{"formula": "CaSc2Se4", "sg": "P2/m, monoclinic", "case": "holes", "xc": "r2SCAN + spin-orbit coupling", "remark": "The undoped crystal's own electrons and holes change the coefficient by 10 μV/K or more up to 10¹⁸ per cm³ at 900 K, and the second set's often at heavier doping and lower temperature too. Those values hang on the gap, and on giving electrons and holes the same relaxation time. r2SCAN usually makes a gap too narrow. HSE06 gives these bands a gap of 1.42 eV", "Seebeck coefficient at 600 K (doping 1e+18 per cm³) [μV/K]": 523, "Seebeck coefficient at 600 K (doping 1e+19 per cm³) [μV/K]": 329, "Seebeck coefficient at 600 K (doping 1e+20 per cm³) [μV/K]": 165, "Seebeck coefficient at 600 K (doping 1e+21 per cm³) [μV/K]": 67}